Na6AgBr8 (Fm-3m) by r2SCAN+rVV10 => optical dielectric constant (real part, 633 nm) 2.2, imaginary permittivity ε″ at 633 nm 1.3
orthorhombic ScZn<sub>2</sub>Al (Amm2, No. 38) by r²SCAN => optical dielectric constant (real part, 633 nm) -5.1, imaginary permittivity ε″ at 633 nm 20
orthorhombic La<sub>2</sub>Au<sub>5</sub>Zn<sub>5</sub> (Pmmm, No. 47) by r²SCAN => optical dielectric constant (real part, 633 nm) -11, imaginary permittivity ε″ at 633 nm 16
NbNi2Pd (Pmmn) by r²SCAN => optical dielectric constant (real part, 633 nm) 8.4, imaginary permittivity ε″ at 633 nm 34
hexagonal PrRhIn (P-62m, No. 189) by r²SCAN => optical dielectric constant (real part, 633 nm) 3.0, imaginary permittivity ε″ at 633 nm 17
rhombohedral BaYSe<sub>2</sub> (R3m, No. 160) by r2SCAN+rVV10 => optical dielectric constant (real part, 633 nm) 1.0, imaginary permittivity ε″ at 633 nm 1.5
orthorhombic HfRhAs (Pnma, No. 62) by r²SCAN => optical dielectric constant (real part, 633 nm) 9.9, imaginary permittivity ε″ at 633 nm 25
tetragonal Fe<sub>2</sub>NiPdN (P4/mmm, No. 123) by r²SCAN => optical dielectric constant (real part, 633 nm) 0.91, imaginary permittivity ε″ at 633 nm 17